{"compound": "monoclinic MnOF2", "space_group": "Cc", "method": "r²SCAN+U", "magnetic moment [μB/formula unit]": 0.00}
{"compound": "cubic Y2NiRu", "space_group": "Fm-3m", "method": "r2SCAN", "net magnetic moment [μB per formula unit]": 0.37}
{"compound": "monoclinic KTlCoO2", "space_group": "C2/c", "method": "r2SCAN", "total magnetic moment [μB per formula unit]": 0.00}
{"compound": "tetragonal CdIn2Se4", "space_group": "I-42m", "method": "HSE06", "total spin moment [μB/formula unit]": 0.00}